Simulation summary

PET-OMat-S (machine-learned potential) gives SrHgPb in P63mc a volume of the unit cell (6 atoms) of 189.6 Å³. r2SCAN+rVV10 gives triclinic GdFe(NH2)6 in #2 a unit cell volume of 302.8 Å³, a number of formula units Z of 2 and a volume per atom of 7.570 Å³. r2SCAN+rVV10 gives RbCaRhCl6 in P312 a unit cell volume of 268.0 Å³ and a number of formula units Z of 1. r²SCAN predicts that monoclinic BaLa8Ir5 in #12 has a cell volume (28 atoms) of 951.7 Å³.